| Compound | Space group | System | Functional | Remark | Result |
|---|---|---|---|---|---|
| LaNbS4 | I41/a | - | SevenNet-0 (machine-learned potential) | without LO-TO splitting | highest optical phonon frequency at Γ 425 cm-1 |
| cubic barium cadmium uranium oxide Ba2CdUO6 | Fm-3m | - | HSE06 | - | calculated E_g 3.7 eV |
| Mo2Ga2C | P63/mmc | - | r2SCAN | - | magnitude of C_Q(Ga) 59.7 MHz; max. NQR freq. (Ga) 29.9 MHz; C-site V_zz 0.04 ×10²¹ V/m² |
| PbHfS3 | Pnma | at 600 K | r²SCAN+rVV10 | - | median speed of the phonons responsible for heat conduction along the hardest heat-flow direction 1.0 km s⁻¹; median lifetime of the phonons responsible for heat conduction along the hardest heat-flow direction 12 ps |